Simulation summary

- monoclinic MgCaLiSiN$_3$ in C2/m, monoclinic: G0W0 with the Bethe-Salpeter equation (from r2SCAN) lowest zero-momentum exciton energy E$_X$ (G0W0/BSE) 4.71 eV, theoretical E$_b$ of the optical-gap exciton 0.55 eV